crystal & symmetry & case & functional & remark & computed VBM–CBM gap [eV] & expt. \\
\hline
FeCo3B4 (iron cobalt boride) & #6 & - & r²SCAN & - & 0.0 & - \\
Sr2ScInS5 (strontium scandium indium sulfide) & #36 & - & r²SCAN & - & 2.2 & - \\
RbTlSnI4 (rubidium thallium tin iodide) & #107 & - & r2SCAN+rVV10 & - & 0.9 & - \\
Ag3OsCl2F6 & C2/m & - & HSE & - & 2.0 & - \\
Cl4Cs2O2U & #12 & +4.5% biaxial strain in (010), no Poisson relaxation & M05 & - & 5.1 & - \\
AuSe (gold selenide) & #12 & - & r2SCAN+rVV10, corrected for spin-orbit coupling & - & 0.0 & band gap = 0.7 eV (β, bulk) \\
BBa2HN2 & #62 & - & HSE & - & 3.4 & - \\
intermetallic LaMg8Zn4 & #139 & - & r²SCAN & - & 0.0 & - \\
Na2CePaS4 & P2/m & - & r²SCAN & - & 0.0 & - \\
CsNbO3 (cesium niobium oxide) & #160 & - & DSH & - & 5.8 & - \\
MgMnSi2O6 & Pbca & - & r2SCAN+U & - & 3.8 & - \\
Pb4(BO3)2(SO4) & P21/c & - & r2SCAN+rVV10 & - & 3.4 & band gap = 4.03 eV (monoclinic) \\
intermetallic Ca3GaAl3 & #12 & - & r²SCAN & - & 0.0 & - \\
RbScS2 (rubidium scandium sulfide) & #194 & - & HSE & - & 2.8 & - \\
ZrIrAgAl & F-43m & - & HSE12s & - & 0.0 & - \\
Fr2PtSe2 & Immm & - & HSE & - & 1.9 & - \\
intermetallic RuCuAl6 & #225 & - & HSE03 & - & 0.0 & - \\
Ag3AuIn2La2Mg2 & #5 & fixed Mg2La2Ag3AuAl2 cell & HSE & - & 0.0 & - \\
RbNaHgF6 (rubidium sodium mercury fluoride) & #149 & - & HISS+SOC & doubtful & 1.5 & - \\
cubic AgBr6Cs2Sb & - & - & HSE & - & 1.5 & band gap = 1.64 eV (double perovskite, indirect) \\
Bi2S4Sr3Te2 & #166 & - & r2SCAN+D3(BJ) & - & 1.3 & - \\
Pb3S2Sn3Te4 & #6 & [100] axis strained uniaxially by -1% & HSE & - & 0.3 & - \\
intermetallic CaLa2Sc & #166 & - & r²SCAN & - & 0.0 & - \\
Ag2PbRuCl8 (silver lead ruthenium chloride) & #2 & - & HSE & - & 0.9 & - \\